Ge5Pb3C6 (Cm); r2SCAN; unit cell volume (28 atoms) 479.8 Å³
trigonal NbSnSSe3 (No. 156); r2SCAN+D3(BJ); unit-cell volume (Z = 1) 137.7 Å³
BiSb5Te9 (Cm); PBE+D3(BJ); unit cell volume (Z = 2) 955.5 Å³; volume per atom 31.85 Å³
monoclinic C4H9NO4Se (No. 7); HSE06+D3(BJ) (remark: doubtful: the cell isn't fully relaxed); cell volume V 372.5 Å³; number of formula units Z 2; volume per atom 9.803 Å³